Task: estimate the r2SCAN result for Be12Sb4O21 (space group Cmc2_1, No. 36).
Answer: energy of formation -2.4 eV per atom

Task: estimate the optB86b-vdW result for ordered ZrSb0.5P0.5 (space group P6_3/mmc, No. 194).
Answer: energy of formation -1.2 eV per atom

Task: estimate the r2SCAN result for AlGa3O3 (space group Cmc2_1, No. 36).
Answer: energy of formation -1.6 eV per atom

Q: What does r²SCAN+U give for TiMn2Sr3O9 (space group P-3m1, No. 164)?
A: The energy of formation is -2.8 eV per atom.